First-principles data

* LaSc₅N₆ (P3̄m1): HSE06 calculated band-gap energy 0.48 eV